Calculated properties

With PET-MAD-S 1.6 (machine-learned potential), we obtain for Cs2CdZnF6 (#225) (remark: without LO-TO splitting) a maximum zone-center phonon frequency (no LO-TO splitting) of 455 cm^-1.